Q: What does r²SCAN give for trigonal Sc6In2O [P-3m1]?
A: The theoretical density is 4.72 g/cm^3, the ΔE vs. competing phases is -5 meV/atom, the cohesion energy is 4.60 eV atom⁻¹ and the Fermi-level density of states is 0.53 per eV per atom.

Task: estimate the r2SCAN+rVV10 result for triclinic BiNbSbSe6 [P-1].
Answer: theoretical density 6.07 g/cm^3, ΔE vs. competing phases 68 meV/atom and cohesion energy 3.64 eV atom⁻¹

Q: What does r²SCAN give for monoclinic MnAlSi2 [P21/m]?
A: The theoretical density is 3.72 g/cm^3, the ΔE vs. competing phases is 166 meV/atom, the cohesion energy is 4.11 eV atom⁻¹ and the Fermi-level density of states is 0.36 per eV per atom.

Task: estimate the r2SCAN+U result for monoclinic CaCr2O4 [C2/m].
Answer: theoretical density 4.23 g/cm^3 and ΔE vs. competing phases 19 meV/atom
Experiment gives CaCr2O4 (phase not stated) a density of 4.8 g/cm³ (pycnometry).

Task: estimate the r2SCAN+rVV10 result for amorphous Hf0.74Al0.26O1.87 (remark: a learned potential made the glass).
Answer: density (d) 8.257 g/cm^3, elastic modulus (E) 152.059 GPa, avg. CN of cations 6.033, bond length averaged over all bonds 2.053 Å and energy of formation -3.601 eV atom⁻¹

Task: estimate the r²SCAN result for Ti6In2P [P-62m].
Answer: theoretical density 5.73 g/cm^3

Q: What does GGA-PBEsol give for orthorhombic Al4As3Bi [Amm2]?
A: The theoretical density is 4.515 g/cm^3, the average nearest-neighbor distance is 2.495 Å, the unit cell dimension a is 4.124 Å, the unit-cell parameter b is 8.265 Å, the unit-cell edge length c is 11.69 Å and the Al-site bond length averaged over the 4 nearest neighbours is 2.531 Å.

Q: What does r²SCAN give for orthorhombic Ta2WSi2N6 [Cmcm]?
A: The theoretical density is 10.73 g/cm^3 and the cohesion energy is 6.50 eV atom⁻¹.

Task: estimate the r²SCAN result for LiCaLaWO6 [P21].
Answer: theoretical density 5.59 g/cm^3, ΔE vs. competing phases 37 meV/atom and cohesion energy 6.24 eV atom⁻¹

Q: What does r²SCAN give for tetragonal YAgIn5 [P4/mmm]?
A: The theoretical density is 7.443 g/cm^3, the average nearest-neighbor distance is 2.969 Å, the unit cell dimension a is 4.814 Å, the unit-cell edge length c is 7.423 Å and the Ag-site bond length averaged over the 8 nearest neighbours is 2.862 Å.

Task: estimate the r2SCAN+U result for monoclinic SrCu(SO3)2 [C2/c].
Answer: theoretical density 3.68 g/cm^3 and ΔE vs. competing phases 163 meV/atom

Task: estimate the r2SCAN+U result for rhombohedral NiMn2V3(AsO4)6 [R3].
Answer: theoretical density 4.02 g/cm^3 and ΔE vs. competing phases 55 meV/atom

Q: What does r2SCAN+rVV10 give for amorphous silicon barium aluminum oxynitride (Ba/(Si+Ba+Al) = 0.33, Al/(Si+Ba+Al) = 0.32, N/(N+O) = 0.24) (remark: a learned potential made the glass)?
A: The mass per unit volume is 3.93 g/cm^3.

Q: What does GGA-PBEsol give for cubic ZrNb3N3 [Pm-3m]?
A: The theoretical density is 8.07 g/cm^3, the ΔE vs. competing phases is 60 meV/atom and the Fermi-level density of states is 0.41 per eV per atom.

Q: What does rev-vdW-DF2 give for 2H-MoS2 [P63/mmc]?
A: The theoretical density is 4.90 g/cm^3 and the ΔE vs. competing phases is 5 meV/atom.
Measurements on it find a density of 5 g/cm³ (C7 type, single crystal, X-ray density).

Q: What does r2SCAN+rVV10 give for amorphous HfZrOx (Hf:Zr = 65:35) (remark: a learned potential made the glass)?
A: The mass per unit volume is 7.97 g/cm^3.

Q: What does r2SCAN+U give for trigonal Ba2CoPtO6 [P-3m1]?
A: The theoretical density is 7.31 g/cm^3.

Q: What does r²SCAN give for rhombohedral Ca2PbZrO6 [R3]?
A: The theoretical density is 5.60 g/cm^3, the ΔE vs. competing phases is 34 meV/atom and the cohesion energy is 5.72 eV atom⁻¹.

Q: What does r²SCAN give for tetragonal MgZn3Se4 [P-4m2]?
A: The theoretical density is 4.720 g/cm^3, the average nearest-neighbor distance is 2.473 Å, the unit cell dimension a is 4.049 Å, the unit-cell edge length c is 11.51 Å and the Se-site bond length averaged over the 4 nearest neighbours is 2.484 Å.

Task: estimate the r²SCAN result for Fe0.53Co0.36Nb0.11 glass (remark: a learned potential made the glass).
Answer: density (d) 8.234 g/cm^3, mean coordination number 12.73, bond length averaged over all bonds 2.607 Å and energy of formation 0.080 eV atom⁻¹

Task: estimate the r²SCAN result for orthorhombic HfSiC2 [Pmn21].
Answer: theoretical density 8.389 g/cm^3, average nearest-neighbor distance 1.948 Å, unit cell dimension a 3.290 Å, unit-cell parameter b 7.955 Å, unit-cell edge length c 3.488 Å and Hf-site bond length averaged over the 4 nearest neighbours 2.293 Å

Q: What does r2SCAN+rVV10 give for orthorhombic ZnGeSb2 [Pmma]?
A: The theoretical density is 5.65 g/cm^3, the ΔE vs. competing phases is 38 meV/atom, the cohesion energy is 2.84 eV atom⁻¹ and the Fermi-level density of states is 0.09 per eV per atom.

Task: estimate the r2SCAN+rVV10 result for orthorhombic BaLaAuTe2Se [Cmcm].
Answer: theoretical density 7.12 g/cm^3

Task: estimate the r²SCAN result for W0.68Si0.32 glass (remark: a learned potential made the glass).
Answer: mass per unit volume 14.7 g/cm^3